Simulation summary

According to DFT (r2SCAN), ZrTi2Ni3As (space group Pmm2) has a volume of the unit cell (70 atoms) of 984.2 Å³ and a volume per atom of 14.06 Å³.

According to DFT (r2SCAN), Ni3MnFe2O8 (space group Cm) has a volume of the unit cell of 282.8 Å³ and a number of atoms in the cell of 28.

At the DFT (r2SCAN) level, Ti5Ga2C3 (space group R-3m) shows a volume of the unit cell (hexagonal axes) of 388.2 Å³ and a number of formula units Z of 3.

At the hybrid DFT (HSE06) level, VTiSiC3 (space group P3m1) shows a volume of the unit cell of 68.62 Å³ and a number of atoms in the cell of 6.

According to DFT-PBEsol, ScZrTi2Bi2 (space group I4mm) has a volume of the unit cell (12 atoms) of 255.0 Å³ and a volume per atom of 21.25 Å³.

At the DFT-PBE level, palmierite-type Ba3Nb2O8 (space group R-3m) shows a volume of the unit cell (hexagonal axes) of 698.9 Å³ and a number of formula units Z of 3.

At the r²SCAN+rVV10 level, Bi2CuAlS5 (space group Pnma) shows a volume of the unit cell of 809.3 Å³ and a number of atoms in the cell of 36.

At the r²SCAN+rVV10 level, C16H14ClNO4 (space group P-1) shows a volume of the unit cell (Z = 2) of 695.5 Å³.

At the DFT (r2SCAN) level, Pt2Ag3 (space group R-3m) shows a volume of the unit cell (hexagonal axes) of 242.7 Å³ and a number of formula units Z of 3.

According to HSE06+D3(BJ), Cu2HOCl (space group P4mm) has a volume of the unit cell of 62.50 Å³ and a number of formula units Z of 1.

At the DFT (r2SCAN) level, CaMg4Zn4P6 (space group P-3m1) shows a volume of the unit cell of 276.9 Å³, a number of atoms in the cell of 15 and a volume per atom of 18.46 Å³.

According to DFT (r2SCAN), VCuAs (space group P4/nmm) has a volume of the unit cell of 85.04 Å³ and a number of atoms in the cell of 6.

At the DFT (r2SCAN) level, Zr2PdPt9 (space group P4/mmm) shows a volume of the unit cell of 191.0 Å³ and a number of formula units Z of 1.

According to DFT-PBE, W (space group Im-3m) has a volume of the unit cell (2 atoms) of 32.34 Å³ and a volume per atom of 16.17 Å³.

At the hybrid DFT (HSE06) level, GeSe2 (space group P3_121) shows a volume of the unit cell (Z = 3) of 248.3 Å³.

According to DFT-PBEsol, LaMnO3 (space group R-3) (remark: not the ground state) has a volume of the unit cell (hexagonal axes, 30 atoms) of 347.7 Å³.

According to DFT (r2SCAN), SrS2 (space group Pnma) has a volume of the unit cell (Z = 4) of 336.7 Å³.

According to DFT-PBEsol, Cs2TlGaCl6 (space group P4/mmm) has a volume of the unit cell (Z = 1) of 301.6 Å³.

According to DFT (LDA), NbCoSi (space group P-62m) has a volume of the unit cell (9 atoms) of 115.6 Å³.

At the r²SCAN+rVV10 level, PdPtTe (space group P4/nmm) shows a volume of the unit cell (Z = 2) of 112.4 Å³ and a volume per atom of 18.73 Å³.

According to DFT (r2SCAN), Ti5C4O (space group R-3m) has a volume of the unit cell (hexagonal axes, Z = 3) of 303.0 Å³.

According to hybrid DFT (HSE06), delafossite AgScO2 (space group R-3m) has a volume of the unit cell (hexagonal axes, 12 atoms) of 166.2 Å³.

At the r²SCAN+rVV10 level, Zr2S3Te (space group P3m1) shows a volume of the unit cell of 150.9 Å³ and a number of formula units Z of 1.

At the DFT-PBEsol level, Ba3HfSn2O9 (space group P-3m1) shows a volume of the unit cell of 211.7 Å³ and a number of formula units Z of 1.